First-principles data

With r2SCAN, we obtain for Ru3PdGa4 (space group Pmmm) a number of electrons in occupied 4d states per Ru atom of 7.5, a DOS-weighted average of E − E_F over occupied Ru 4d states of -2.10 eV, a number of electrons in occupied 4d states per Pd atom of 9.3, a DOS-weighted average of E − E_F over occupied Pd 4d states of -3.69 eV, a number of electrons in occupied 4s states per Ga atom of 0.9 and a DOS-weighted average of E − E_F over occupied Ga 4s states of -7.58 eV. With r²SCAN shifted to the HSE06 gap+SOC, we obtain for Sr3Th3UN8 (space group R-3m) a static index of refraction (electronic only) of 2.47, an ε_inf of 6.12, a 589 nm refractive index of 2.70, a zero-frequency electronic birefringence Δn(0) of 0.246, a Δn(589 nm) of 0.362 and a direct-transition absorption onset at α = 1 × 10⁴ cm⁻¹ of 2.30 eV. With r2SCAN, we obtain for LiBe2PH2 (space group P2_1/m) a Li-site V_zz of 0.082 ×10²¹ V/m², a η_Q(Li) of 0.85, a magnitude of the Li quadrupole coupling constant of 0.079 MHz, a maximum lithium nuclear quadrupole resonance (NQR) frequency of 0.044 MHz, a Be-site V_zz of -0.21 ×10²¹ V/m² and a η_Q(Be) of 0.10. Calculations on P3121 AlPO4(10-10) on R-3c IrF3(01-12), fit 2 with r²SCAN+rVV10 with HSE06 band edges yield a valence-band edge of the film above that of the substrate of -3.45 eV and a conduction-band edge of the film above that of the substrate of 1.16 eV. Calculations on K2LiGaAs2 (space group Cmce) with r2SCAN yield a K_0 of 28 GPa. With a hydrogen-like model (on r²SCAN+rVV10's band mass), we obtain for a Zn interstitial in Cd2Sn2Sb3As (space group C2) (remark: a hydrogen-like estimate) a donor transition level below the conduction band minimum of 0.00 eV and a depth ΔE of the deepest defect level from the closer of E_c and E_v of 0.01 eV. Calculations on MgHf5Zn6 (space group Immm) with r2SCAN yield an average interband contribution to Im(ε) in the 800–2500 nm range of 33. With PET-OMat-S (machine-learned potential), we obtain for hexagonal Sc3In a lowest zone-centre optic mode frequency (negative when imaginary) of 98.47 1/cm. Calculations on SnGe5 (space group Imm2) with SevenNet-0 (machine-learned potential) yield a ΔE_f of 0.02 eV atom⁻¹. With r2SCAN, we obtain for YPd2In (space group Fm-3m) (remark: metallic, and in good metals electrons carry most of the heat) a carrier thermal conductivity at room temperature according to the Wiedemann–Franz law of 33 W/(m K), a B/G of 3.33, a longitudinal acoustic velocity of 4.20 km/s, a S-wave velocity V_S of 1.95 km/s, a mean acoustic wave velocity of 2.19 km/s, a θ_D of 244 K and a minimum lattice contribution to the thermal conductivity of 0.63 W/(m K). Calculations on Sr4HfPbO8 (space group P2/m) (+2.25% shear, axes [001] and [010]) with HISS+SOC yield a calculated VBM–CBM gap of 4.31 eV. With r2SCAN, we obtain for PtAg3 (space group Pm-3m) (uniaxially strained by +1% along [001]) a volume of 16.7 Å3/atom. Calculations on Sm2Co5B2 (space group Cmcm) with r2SCAN yield a volume of 12.6 Å3/atom. With r²SCAN+rVV10, we obtain for RbAg2Zn2Br7 (space group R32) a hole effective mass m_h* in the (001) plane of 0.97 m_e. Calculations on CaYPdPt (space group F-43m) with r2SCAN yield a density of states at the Fermi level with spin-orbit coupling of 0.49 per eV per atom. With strained cells' levels (r²SCAN, without spin-orbit coupling), we obtain for rhombohedral bismuth telluride (temperature: 600, bands: hse06, carriers: holes, doping: 19) a DP constant for holes of 4.1 eV.